Simulation summary

r2SCAN run on Zr2Pt2N(01-12) (P-3m1) finished: E_surf = 1.23 J/m²
r2SCAN run on ZrRhIn(11-21) (P-62m) finished: E_surf = 1.46 J/m²
MACE-MPA-0 (machine-learned potential) run on Sc4Pt2CuZn (R-3m), (11-20) surface, 6.9 Å film finished: E_surf = 1.11 J/m²
r2SCAN run on Mn2Al2Sb (C2/m), (201) surface finished: E_surf = 0.89 J/m²